LaRu4P4 (space group P4/mmm) was studied in r2SCAN, where its bulk modulus B0 equals 137 GPa.